[hybrid DFT (HSE06)] trigonal KCu3SSe (P3m1): cell volume (6 atoms) = 156.2 Å³
[DFT (r2SCAN)] monoclinic NiPt3Si4 (Pm): volume of the unit cell (Z = 1) = 114.4 Å³